Computed values

According to DFT-r2SCAN, Cr$_{8}$Ta$_{3}$Ti (space group P3m1, no. 156) has a Ti 3d partial density of states at the Fermi level per eV per Ti atom of 0.42, a Ta 5d partial density of states at the Fermi level per eV per Ta atom of 0.34 and a Cr 3d partial density of states at the Fermi level per eV per Cr atom of 0.72.